DFT results

At the r2SCAN+U level, rhombohedral Ac₂MgVO₆ in No. 148 shows a volume of the conventional unit cell (hexagonal axes, 30 atoms) of 373.8 Å³.

According to r2SCAN+SOC, Pt2AgZn2 in P4/mbm has a volume of the conventional unit cell (Z = 2) of 154.7 Å³.

At the r2SCAN level, rhombohedral Ti₃ZnN in No. 166 shows a volume of the conventional unit cell (hexagonal axes, 15 atoms) of 204.7 Å³.

At the r2SCAN+rVV10 level, tetragonal Ba₂S₃ in No. 109 shows a volume of the conventional unit cell (20 atoms) of 569.2 Å³ and a volume per atom of 28.46 Å³.

According to PET-OMat-S (machine-learned potential), TiCrP in P-62m has a volume of the conventional unit cell of 114.8 Å³, a number of formula units Z of 3 and a volume per atom of 12.76 Å³.

According to HSE06, monoclinic Ag₂Sb₂MnTe₆ in No. 12 has a volume of the conventional unit cell of 636.9 Å³, a number of atoms in the cell of 22 and a volume per atom of 28.95 Å³.

According to SevenNet-l3i5 (machine-learned potential), tetragonal NbPbAs in No. 129 has a volume of the conventional unit cell (Z = 2) of 125.0 Å³.

According to SevenNet-l3i5 (machine-learned potential), trigonal C₃Si in No. 156 has a volume of the conventional unit cell (Z = 1) of 32.15 Å³.